r²SCAN predicts that Rh3Si4 [Pnma] has a unit cell volume (Z = 4) of 397.0 Å³ and a volume per atom of 14.18 Å³.

r²SCAN predicts that Sn2Ca3O7 [Cmc2_1] has a volume of the conventional unit cell (Z = 4) of 625.4 Å³.

r²SCAN gives KBiMo2O8 [P-3m1] a conventional cell volume of 233.2 Å³ and a number of atoms in the cell of 12.

PET-MAD-S 1.6 (machine-learned potential) gives KBr [Pm-3m] a volume of the unit cell of 63.28 Å³ and a number of atoms in the cell of 2.

rVV10 gives C28H18P6 [P-1] (remark: doubtful: it relaxed to a cell whose proportions differ from the given one's by over 8%) a unit-cell volume of 622.1 Å³, a number of atoms in the cell of 52 and a volume per atom of 11.96 Å³.

MACE-MPA-0 (machine-learned potential) gives In2AlGaP2As2 [Fmm2] a volume of the unit cell of 798.7 Å³, a number of formula units Z of 4 and a volume per atom of 24.96 Å³.

r2SCAN+rVV10 gives SnCdPb3S5 [R3m] a conventional cell volume (hexagonal axes, Z = 3) of 734.3 Å³.

HSEsol predicts that orthorhombic indium(II) sulfide has a unit cell volume (8 atoms) of 188.2 Å³ and a volume per atom of 23.53 Å³.

r2SCAN+rVV10 predicts that Cs2AgErCl6 [Fm-3m] has a unit cell volume of 1183 Å³ and a number of formula units Z of 4.

PET-OMat-S (machine-learned potential) predicts that GaIn4BSb6 [C222] has a unit cell volume of 765.0 Å³ and a number of atoms in the cell of 24.

r2SCAN+rVV10 gives ordered PbSe0.2Te0.8 [R3m] a cell volume (hexagonal axes, 30 atoms) of 1274 Å³.

r²SCAN gives Ce6Ni6P17 [I-43m] a unit cell volume of 1031 Å³ and a number of atoms in the cell of 58.

WC gives Al2Mg2CaSe6 [P1] a unit cell volume of 303.8 Å³ and a number of atoms in the cell of 11.

r2SCAN+D3(BJ)-ATM gives YZrInAl [P4mm] a unit cell volume of 90.10 Å³ and a number of atoms in the cell of 4.

PET-OMat-S (machine-learned potential) predicts that Mn3Ir [Pm-3m] has a conventional cell volume (4 atoms) of 50.47 Å³.

r2SCAN+D3(BJ) gives Mo3VSe7Te [Cm] a unit cell volume of 498.8 Å³ and a number of atoms in the cell of 24.

PBE gives hexagonal-diamond Ge [P63/mmc] a volume of the unit cell of 96.20 Å³ and a number of atoms in the cell of 4.

r2SCAN+rVV10 predicts that C15H14BrNO3 [P-1] has a unit-cell volume (68 atoms) of 637.2 Å³.

BEEF-vdW gives Cu2Mg2Ba [I4/mmm] a conventional cell volume of 245.4 Å³, a number of formula units Z of 2 and a volume per atom of 24.54 Å³.

r²SCAN gives CuZr6Te2 [P-62m] a volume of the unit cell of 193.7 Å³ and a number of formula units Z of 1.

PBE predicts that Sn2Ag2Li2Sb3As [Fmm2] has a unit cell volume of 1088 Å³ and a number of formula units Z of 4.

r²SCAN gives PoGa2Te4 [I4/m] a unit cell volume of 470.2 Å³, a number of formula units Z of 2 and a volume per atom of 33.59 Å³.

LDA predicts that MgRhSb [F-43m] has a cell volume V (12 atoms) of 231.0 Å³.

r2SCAN+rVV10 gives CeH2I3 [P-1] a cell volume V of 437.9 Å³ and a number of atoms in the cell of 12.